Mg₄S₂SeTe (P3m1) by DFT (PBEsol) -> unit cell volume 206.7 Å³, number of formula units Z 1
SnS (tin(II) sulfide) (P4/nmm) by DFT (PBE) -> cell volume (4 atoms) 109.6 Å³
Al₄SbP₃ (P4̄3m) by PET-OMAD-S (machine-learned potential) -> volume of the conventional unit cell 179.1 Å³, number of formula units Z 1
intermetallic Sc₄Pd₂AgIn (C2/m) by r2SCAN meta-GGA -> unit cell volume (Z = 2) 312.5 Å³, volume per atom 19.53 Å³
wurtzite gallium(III) arsenide (P6₃mc) by PET-OMAD-S+D3(BJ) (machine-learned potential) -> conventional cell volume 87.92 Å³, number of formula units Z 2
Ga₅AlP₂As₄ (R3) by r2SCAN meta-GGA -> conventional cell volume (hexagonal axes, Z = 3) 788.9 Å³
HfZr2Se4 (P1) by r2SCAN meta-GGA -> unit cell volume 315.1 Å³, number of formula units Z 2, volume per atom 22.51 Å³
intermetallic ZrCuAuZn (F4̄3m) by MACE-MPA-0 (machine-learned potential) -> cell volume V (Z = 4) 269.0 Å³